Computed values

With r2SCAN with spin–orbit coupling, we obtain for ZnHgTe2 (Pmn2_1) (remark: The undoped crystal's own electrons and holes change the coefficient by 10 μV/K or more up to 10¹⁸ per cm³ at 600 K and up to 10¹⁹ at 900 K, and the second set's often at heavier doping and lower temperature too. Those values, of which some even have their sign reversed, hang on the gap, and on giving electrons and holes the same relaxation time. r2SCAN usually makes a gap too narrow. HSE06 gives these bands a gap of 0.72 eV) a S_c (undoped, 300 K) of -547 uV/K, a S_c (undoped, 600 K) of -283 uV/K and a S_c (undoped, 900 K) of -193 uV/K.